First-principles data

PbPtCoU2 (#26) by PET-OMat-S (machine-learned potential) => conventional cell volume (Z = 2) 208.1 Å³